Computed values

formula	symmetry	method	result	experiment
TiFe	Pm-3m	DFT (LDA)	density of states within about 0.2 eV of the Fermi level 0.309 states/eV per atom; mean Fermi velocity 4.770 10⁵ m/s	-
cubic perovskite CsVF3	-	r2SCAN+U	formation energy -3.04 eV per atom	-
IrRhCu2	P3m1	PET-OMat-S (machine-learned potential)	volume 13.3 Å³ per atom	-
ZrS3	P21/m	HSE06+D3	theoretical band gap 1.88 eV	optical gap = 2.08 eV (ZrSe3 type, single crystal, indirect exciton gap, E perpendicular to b, optical absorption)